1. CoSb3 (No. 204): r2SCAN meta-GGA energy of formation -0.1 eV/atom; vs measured: formation enthalpy -0.174 eV/atom (skutterudite)
2. Ga5N2P2Sb (No. 160): N12 energy of formation 0.0 eV/atom
3. Sc5Mg2Rh2Cu (No. 127): r2SCAN meta-GGA energy of formation -0.4 eV/atom
4. Hg7S5SeTe (No. 160): PET-OMat-S (machine-learned potential) energy of formation -0.1 eV/atom
5. Y4SbAs2Se (No. 10): r2SCAN+rVV10 energy of formation -1.8 eV/atom
6. Fe3RhPt6 (No. 11): r2SCAN meta-GGA energy of formation -0.2 eV/atom
7. CuAuTe2 (No. 156): DFT-LDA energy of formation 0.1 eV/atom
8. CaCu5-type GdFe5: r2SCAN meta-GGA energy of formation 0.0 eV/atom